DFT results

At the r2SCAN meta-GGA level, AgCu2GaS4 in I-42m shows a bulk modulus K of 80 GPa.